DFT results

Crystal  Space group  Functional  Cr NQCC (absolute value) [MHz]  Highest-frequency Cr NQR line [MHz]  Main component Vzz of the EFG tensor at O [×10²¹ V/m²]  Asymmetry parameter η of the O EFG tensor  O NQCC (absolute value) [MHz]  Highest-frequency O NQR line [MHz]
Cu6CrO8  Pm-3, no. 200  r2SCAN+U  2.97  1.48  1.63  0.65  1.01  0.283